| compound | symmetry | functional | optical absorption per unit volume of a small spherical particle in water between 400 and 700 nm [μm²/μm³] | optical absorption per unit volume of a small spherical particle in water between 700 and 1350 nm [μm²/μm³] |
|---|---|---|---|---|
| tetragonal Mg5AgSn4 | P4/mmm, tetragonal | DFT (r2SCAN) | 11 | 1.4 |
| orthorhombic BaPd3Sb | Imma, orthorhombic | DFT (r2SCAN) | 19 | 6.8 |
| Pd2ZnAl4 | P4/mmm | DFT (r2SCAN) | 15 | 6.2 |
| tetragonal Mg4ZrPt15 | P4/mmm, tetragonal | DFT (r2SCAN) | 11 | 4.6 |
| tetragonal La3Ga4Ge | I4/mcm, tetragonal | DFT (r2SCAN) | 16 | 6.7 |
| trigonal ScCu8Au3 | P3m1, trigonal | DFT (r2SCAN) | 17 | 4.0 |
| orthorhombic La3SiTe2 | Immm, orthorhombic | r2SCAN+rVV10 | 13 | 7.1 |
| orthorhombic Ni3Cu | Pmm2, orthorhombic | DFT (r2SCAN) | 17 | 3.7 |
| orthorhombic PdIn2 | Fddd, orthorhombic | DFT (r2SCAN) | 16 | 3.6 |
| tetragonal CeRhC2 | P43, tetragonal | DFT (r2SCAN) | 12 | 2.7 |
| cubic Y2CoIr | Fm-3m, cubic | DFT (r2SCAN) | 16 | 5.5 |
| cubic Zr3Cu3O | Fd-3m, cubic | DFT (r2SCAN) | 19 | 5.2 |
| In6Ga2Bi | C2/m | DFT (r2SCAN) | 5.0 | 1.5 |
| trigonal La3Ir2 | P-3m1, trigonal | DFT (r2SCAN) | 11 | 9.3 |
| tetragonal BaCa2Zn3 | P4/mmm, tetragonal | DFT (r2SCAN) | 33 | 6.4 |
| tetragonal TaNi2B2 | I4/mmm, tetragonal | DFT (r2SCAN) | 18 | 5.3 |